Calculated properties

Crystal, Symmetry, Method, Remark, Bulk over shear modulus, Longitudinal sound speed [km/s], Transverse sound speed [km/s], Mean sound speed [km/s], Debye temperature [K], Minimum lattice thermal conductivity [W/(m K)]
HfZr5C5, C2/m, r2SCAN meta-GGA, "metallic, and in good metals electrons carry most of the heat", 1.40, 7.32, 4.43, 4.89, 602, 1.5